Calculated properties

DFT (PBEsol) run on Ti2Pt2Au2InAl (P-4m2) finished: formation energy from the elements = -0.62 eV atom⁻¹
r²SCAN+rVV10 run on ZrInKBr6 (#163) finished: formation energy from the elements = -1.48 eV atom⁻¹